First-principles data

With DFT-r2SCAN, we obtain for Sc₃As₂ [P4/m] a Curie Weiss temperature of 121 K.